Computed values

| Compound | Symmetry | Method | Nearest neighbours (C–H) [Å] | Nearest neighbours (C–O) [Å] | Nearest neighbours (N–N) [Å] | Nearest neighbours (C–N) [Å] | Nearest neighbours (C–Cl) [Å] |
|---|---|---|---|---|---|---|---|
| C12H13Cl3N4O | P-1 | r2SCAN+rVV10 | 1.08 | 1.22 | 1.29 | 1.34 | 1.77 |